DFT results

| Crystal | Functional | Remark | Activation barrier Ea for dissociating gaseous CO2 on the surface, calculated with the RPBE functional [eV] |
|---|---|---|---|
| zinc-blende indium(III) arsenide(110) slab | RPBE | on (110), C next to In, O to As and In | 2.435 |